| crystal | symmetry | functional | remark | result |
|---|---|---|---|---|
| Ba6ZrS8 | Fm-3m | r²SCAN | - | net magnetic moment 0.00 μB per formula unit |
| KCrCl3 | P21/c | r2SCAN+rVV10 | - | total spin moment 0.00 μB/formula unit |
| Ag7Mg7Fe3AlO3F27 | P3 | r²SCAN | - | total magnetic moment 0.00 μB/formula unit |
| CeCuZn | Imm2 | PBE+D3(BJ) | another spin order may be lower | magnetic moment 0.66 μB/formula unit |
| Y2CoPt3Si4 | P-4m2 | vdW-DF-C09 | other calculations of this phase find no net moment | magnetic moment 0.77 μB per formula unit |
| AgPtH2Cl8 | C2/m | r2SCAN+rVV10 | - | net magnetic moment 0.00 μB per formula unit |
| Ca2VN3 | C2/c | r2SCAN+rVV10 | - | net magnetic moment per formula unit 0.00 μB |
| CaLa2Ni2Pt7 | R-3m | r²SCAN | - | net magnetic moment 0.00 μB per formula unit |
| Sc2Ti3CuSn3 | P63/mcm | PBE | - | net magnetic moment per formula unit 0.00 μB |
| Y2MgSe4 | Fd-3m | PBE | - | net moment per formula unit 0.00 μB |
| Cs3Cu3Sb2 | R-3m | r2SCAN+rVV10 | - | net magnetic moment per formula unit 0.00 μB |
| YBiIn2O6 | Ibca | r2SCAN+rVV10 | - | total magnetic moment per formula unit 0.00 μB |
| Au2RhIn | P4mm | r²SCAN | - | net moment 0.00 μB per formula unit |
| Cu4OSe | Cmc21 | r2SCAN+rVV10 | - | net moment per formula unit 0.00 μB |
| alpha-LiMgN | F-43m | r²SCAN | - | net moment 0.00 μB per formula unit |
| Bi16Sc15NbO48 | P1 | r²SCAN | - | net magnetic moment 0.00 μB per formula unit |